r2SCAN+rVV10 predicts that PbRuCl6 in C2/m has a formation enthalpy of -1.0 eV per atom.